{"compound": "Heusler SnRu₂Zr", "method": "DFT-r2SCAN", "volume of the unit cell [Å³]": 267.0, "number of atoms in the cell": 16}
{"compound": "strontium hafnium selenide", "space_group": "#63", "method": "DFT-PBEsol", "volume of the unit cell [Å³]": 1045, "number of atoms in the cell": 40, "volume per atom [Å³]": 26.12}
{"compound": "LaAsTe3", "space_group": "P21/m", "method": "PET-MAD-S 1.6 (machine-learned potential)", "volume of the unit cell [Å³]": 310.9, "number of atoms in the cell": 10}
{"compound": "MgAu2HfO4", "space_group": "C2/c", "method": "DFT-r2SCAN", "volume of the unit cell (Z = 4) [Å³]": 433.0}